## NaAgGa2Te4 (No. 121)
MACE-MPA-0 (machine-learned potential) results
unit cell volume (16 atoms): 537.8 Å³

## Ta5Ga2Si (I4/mcm)
revTPSS results
unit cell volume: 514.9 Å³
number of atoms in the cell: 32
volume per atom: 16.09 Å³

## InB5P6 (R3)
SCAN results
unit cell volume (hexagonal axes, 36 atoms): 486.3 Å³

## Sr3W2O9 (No. 167)
DFT (LDA) results
unit cell volume (hexagonal axes): 1062 Å³
number of formula units Z: 6

## NiW23N48 (No. 5)
DFT (r2SCAN) results
unit cell volume: 2945 Å³
number of formula units Z: 2
volume per atom: 20.45 Å³

## NaGaSe2 (No. 43)
r2SCAN+rVV10 results
unit cell volume (Z = 8): 798.4 Å³

## PH4Br (No. 129)
r2SCAN+D4 results
unit cell volume: 154.0 Å³
number of formula units Z: 2
volume per atom: 12.83 Å³

## PdAl2O4 (No. 14)
DFT (r2SCAN) results
unit cell volume (70 atoms): 686.0 Å³